{"formula": "Ba4AgCuO6", "sg": "Cmcm", "xc": "r2SCAN+U", "zz component of the Ag electric-field-gradient tensor in its principal axis system [×10²¹ V/m²]": -18.7, "quadrupole asymmetry parameter for silver": 0.11, "zz component of the Cu electric-field-gradient tensor in its principal axis system [×10²¹ V/m²]": -6.39, "quadrupole asymmetry parameter for copper": 0.41, "unsigned quadrupole coupling constant (QCC) of Cu [MHz]": 34.0, "highest NQR transition frequency for Cu [MHz]": 17.5}
{"formula": "Pt2NiSi", "sg": "Fmmm", "xc": "r2SCAN", "zz component of the Ni electric-field-gradient tensor in its principal axis system [×10²¹ V/m²]": -5.21, "quadrupole asymmetry parameter for nickel": 0.85, "unsigned quadrupole coupling constant (QCC) of Ni [MHz]": 20.4, "highest NQR transition frequency for Ni [MHz]": 11.4, "zz component of the Si electric-field-gradient tensor in its principal axis system [×10²¹ V/m²]": -2.39, "quadrupole asymmetry parameter for silicon": 0.44}
{"formula": "TiTaZn", "sg": "Cmme", "xc": "r2SCAN", "zz component of the Ti electric-field-gradient tensor in its principal axis system [×10²¹ V/m²]": 1.34, "quadrupole asymmetry parameter for titanium": 0.69, "unsigned quadrupole coupling constant (QCC) of Ti [MHz]": 8.02, "highest NQR transition frequency for Ti [MHz]": 1.63, "zz component of the Ta electric-field-gradient tensor in its principal axis system [×10²¹ V/m²]": -14.4, "quadrupole asymmetry parameter for tantalum": 0.13}
{"formula": "SrRh4Si3", "sg": "P4/mmm", "xc": "r2SCAN", "zz component of the Sr electric-field-gradient tensor in its principal axis system [×10²¹ V/m²]": -6.49, "quadrupole asymmetry parameter for strontium": 0.00, "unsigned quadrupole coupling constant (QCC) of Sr [MHz]": 47.9, "highest NQR transition frequency for Sr [MHz]": 7.98, "zz component of the Rh electric-field-gradient tensor in its principal axis system [×10²¹ V/m²]": -1.76, "quadrupole asymmetry parameter for rhodium": 0.09}
{"formula": "Ba2AuGa4Al3", "sg": "P-4m2", "xc": "r2SCAN", "zz component of the Ba electric-field-gradient tensor in its principal axis system [×10²¹ V/m²]": -2.36, "quadrupole asymmetry parameter for barium": 0.47, "unsigned quadrupole coupling constant (QCC) of Ba [MHz]": 13.5, "highest NQR transition frequency for Ba [MHz]": 6.98}
{"formula": "Ba2NdRuO6", "sg": "C2/m", "xc": "r2SCAN", "zz component of the Ba electric-field-gradient tensor in its principal axis system [×10²¹ V/m²]": -2.38, "quadrupole asymmetry parameter for barium": 0.69, "unsigned quadrupole coupling constant (QCC) of Ba [MHz]": 13.6, "highest NQR transition frequency for Ba [MHz]": 7.32, "zz component of the Ru electric-field-gradient tensor in its principal axis system [×10²¹ V/m²]": 0.26, "quadrupole asymmetry parameter for ruthenium": 0.12}
{"formula": "KNiIrF6", "sg": "Imma", "xc": "r2SCAN+U", "zz component of the K electric-field-gradient tensor in its principal axis system [×10²¹ V/m²]": 0.44, "quadrupole asymmetry parameter for potassium": 0.78, "unsigned quadrupole coupling constant (QCC) of K [MHz]": 0.643, "highest NQR transition frequency for K [MHz]": 0.353, "zz component of the Ni electric-field-gradient tensor in its principal axis system [×10²¹ V/m²]": -4.06, "quadrupole asymmetry parameter for nickel": 0.06}
{"formula": "K3VMo3O13·2H2O", "sg": "C2/m", "xc": "r2SCAN", "zz component of the V electric-field-gradient tensor in its principal axis system [×10²¹ V/m²]": -3.80, "quadrupole asymmetry parameter for vanadium": 0.12, "unsigned quadrupole coupling constant (QCC) of V [MHz]": 4.77, "highest NQR transition frequency for V [MHz]": 1.02}
{"formula": "CaMnAl9", "sg": "P63/mmc", "xc": "r2SCAN", "zz component of the Ca electric-field-gradient tensor in its principal axis system [×10²¹ V/m²]": -0.87, "quadrupole asymmetry parameter for calcium": 0.00, "unsigned quadrupole coupling constant (QCC) of Ca [MHz]": 0.862, "highest NQR transition frequency for Ca [MHz]": 0.185, "zz component of the Mn electric-field-gradient tensor in its principal axis system [×10²¹ V/m²]": -2.73, "quadrupole asymmetry parameter for manganese": 0.00}
{"formula": "Mg4AgAu", "sg": "C2/m", "xc": "r2SCAN", "zz component of the Ag electric-field-gradient tensor in its principal axis system [×10²¹ V/m²]": -2.11, "quadrupole asymmetry parameter for silver": 0.36}
{"formula": "Rb2MgCl4", "sg": "I4/mmm", "xc": "r2SCAN+rVV10", "zz component of the Rb electric-field-gradient tensor in its principal axis system [×10²¹ V/m²]": -0.88, "quadrupole asymmetry parameter for rubidium": 0.00, "unsigned quadrupole coupling constant (QCC) of Rb [MHz]": 2.85, "highest NQR transition frequency for Rb [MHz]": 1.42, "zz component of the Mg electric-field-gradient tensor in its principal axis system [×10²¹ V/m²]": -0.40, "quadrupole asymmetry parameter for magnesium": 0.00}
{"formula": "Mg3Cu4P4", "sg": "Immm", "xc": "r2SCAN", "zz component of the Cu electric-field-gradient tensor in its principal axis system [×10²¹ V/m²]": 0.89, "quadrupole asymmetry parameter for copper": 0.93, "unsigned quadrupole coupling constant (QCC) of Cu [MHz]": 4.76, "highest NQR transition frequency for Cu [MHz]": 2.70}
{"formula": "YPd3Al2", "sg": "P6/mmm", "xc": "r2SCAN", "zz component of the Y electric-field-gradient tensor in its principal axis system [×10²¹ V/m²]": 1.44, "quadrupole asymmetry parameter for yttrium": 0.00, "zz component of the Pd electric-field-gradient tensor in its principal axis system [×10²¹ V/m²]": 6.04, "quadrupole asymmetry parameter for palladium": 0.74, "unsigned quadrupole coupling constant (QCC) of Pd [MHz]": 96.4, "highest NQR transition frequency for Pd [MHz]": 26.6}
{"formula": "SrZr2F10", "sg": "C2/c", "xc": "r2SCAN", "zz component of the Sr electric-field-gradient tensor in its principal axis system [×10²¹ V/m²]": -3.44, "quadrupole asymmetry parameter for strontium": 0.31, "unsigned quadrupole coupling constant (QCC) of Sr [MHz]": 25.4, "highest NQR transition frequency for Sr [MHz]": 4.20, "zz component of the Zr electric-field-gradient tensor in its principal axis system [×10²¹ V/m²]": 4.70, "quadrupole asymmetry parameter for zirconium": 0.34}
{"formula": "(NH4)2Ge7O15", "sg": "C2/c", "xc": "r2SCAN", "zz component of the N electric-field-gradient tensor in its principal axis system [×10²¹ V/m²]": -0.80, "quadrupole asymmetry parameter for nitrogen": 0.28, "unsigned quadrupole coupling constant (QCC) of N [MHz]": 0.398, "highest NQR transition frequency for N [MHz]": 0.326}
{"formula": "CuZnSb2", "sg": "P-3m1", "xc": "r2SCAN", "zz component of the Cu electric-field-gradient tensor in its principal axis system [×10²¹ V/m²]": -0.07, "quadrupole asymmetry parameter for copper": 0.00, "unsigned quadrupole coupling constant (QCC) of Cu [MHz]": 0.363, "highest NQR transition frequency for Cu [MHz]": 0.181, "zz component of the Zn electric-field-gradient tensor in its principal axis system [×10²¹ V/m²]": -1.83, "quadrupole asymmetry parameter for zinc": 0.00}